monoclinic Ga2InBa8 (C2/m, No. 12)
functional: r²SCAN
conventional cell volume (Z = 2): 983.8 Å³

melilite-type distrontium magnesium disilicate
functional: r²SCAN
unit cell volume: 331.4 Å³
number of atoms in the cell: 24